DFT-HSE06 gives CrMoN₂ [Pmn2₁] a HSE06 bulk modulus of 307 GPa, an elastic shear modulus μ at the HSE06 level of 227 GPa and a modulus of elasticity (HSE06) of 546 GPa.
HSE06+D3 gives ordered Hg₀.₅Cd₀.₅Te [Pna2₁] a HSE06 bulk modulus of 46 GPa, an elastic shear modulus μ at the HSE06 level of 14 GPa, a modulus of elasticity (HSE06) of 39 GPa, an average elastic wave velocity vm of 1.6 km s⁻¹ and a G_min of 11.8 GPa.
DFT-HSE06 gives CuN₃Zr₂ [R-3m] a HSE06 bulk modulus of 201 GPa, an elastic shear modulus μ at the HSE06 level of 59 GPa and a modulus of elasticity (HSE06) of 161 GPa.
DFT-HSE06 gives B₄ClIO₈Pr₂ [P1] (remark: relaxed again to a c axis 15% longer than its try's) a HSE06 bulk modulus of 28 GPa, an elastic shear modulus μ at the HSE06 level of 16 GPa and a modulus of elasticity (HSE06) of 40 GPa.